First-principles data

Sb1 Te2 (space group C2/m)
functional: rVV10
unit cell volume: 849.5 Å³
number of formula units Z: 8

LiIrZn2 (space group Fm-3m)
functional: PBEsol
cell volume: 211.7 Å³
number of formula units Z: 4

Se4 Te2 V2 Zr1 (space group P3m1)
functional: rev-vdW-DF2
cell volume: 207.8 Å³
number of atoms in the cell: 9
volume per atom: 23.09 Å³

Se3 Si4 (space group Pmmn)
functional: r2SCAN
volume of the conventional unit cell (Z = 2): 347.9 Å³

Al3 Ir2 Mg3 Rh1 (space group P-62m)
functional: PET-OMAD-S (machine-learned potential)
conventional cell volume (9 atoms): 138.3 Å³
volume per atom: 15.37 Å³

Co1 Ge1 O6 Tb2 (space group R-3)
functional: r²SCAN+rVV10
unit cell volume (hexagonal axes): 330.6 Å³
number of formula units Z: 3

Ge2 Hf1 Mo1 Nb2 (space group I4mm)
functional: PET-MAD-S 1.6 (machine-learned potential)
cell volume V: 206.1 Å³
number of formula units Z: 2

perovskite KMgF3
functional: r²SCAN+rVV10
unit cell volume (Z = 1): 62.20 Å³